{"compound": "h-BN", "space_group": "P63/mmc", "system": "B vacancy", "method": "r2SCAN", "remark": "v_B can rearrange into a lower defect", "transition level above valence band (0/-1) [eV]": 1.06, "transition level above valence band (-1/-2) [eV]": 3.41}
{"compound": "hexagonal La2O3", "space_group": "P-3m1", "system": "Sr_La-Zr_La complex", "method": "r2SCAN", "remark": "the host may rearrange around Sr_La–Zr_La(-1)", "transition level above valence band (0/-1) [eV]": 4.13, "transition level above valence band (-1/-2) [eV]": 4.16}